Within r²SCAN+rVV10 with HSE06 band edges, Immm Na2PtO2(010) on P31c Si3N4(10-10), fit 2 is found to have a VBO (film relative to the substrate) of 0.186 eV and a CBO (film relative to the substrate) of -2.77 eV.